Simulation summary

We ran r²SCAN+rVV10 on NaNi2TeO6 (P1) and found that its cell volume (Z = 1) is 106.2 Å³.

When PuIn3 (P4/mmm, No. 123) is calculated with MACE-MPA-0 (machine-learned potential) (remark: not the ground state), the unit cell volume (4 atoms) is 101.5 Å³.

We ran DFT (r2SCAN) on ZnP2S4 (Cc, No. 9) and found that its cell volume V is 638.4 Å³ and its number of atoms in the cell is 28.

We ran MACE-MPA-0 (machine-learned potential) on Ca3Mn2O5 (Immm, No. 71) and found that its unit-cell volume is 268.8 Å³ and its number of formula units Z is 2.